Computed values

r2SCAN+D4 gives Cl2Yb (space group #61) a cell volume V (Z = 8) of 587.8 Å³. r2SCAN+SOC predicts that CInNbTa (space group #164) has a cell volume V of 125.3 Å³ and a number of atoms in the cell of 8. GGA-PBE gives SrZnB2O5 (space group Ima2) a cell volume V of 439.6 Å³ and a number of atoms in the cell of 36. r²SCAN gives Pt6CuSb (space group Fm-3m) a cell volume V of 495.8 Å³ and a number of atoms in the cell of 32. PBE+D3 predicts that wurtzite CdSe (space group #186) has a cell volume V of 115.2 Å³ and a number of atoms in the cell of 4. MACE-MPA-0 (machine-learned potential) predicts that MnV3 (space group #225) has a cell volume V (Z = 4) of 202.4 Å³. GGA-PBEsol predicts that AgNi3Ru2 (space group #123) has a cell volume V (6 atoms) of 74.55 Å³ and a volume per atom of 12.43 Å³. r2SCAN+rVV10 predicts that CsCl-type EuSe has a cell volume V of 50.92 Å³ and a number of atoms in the cell of 2.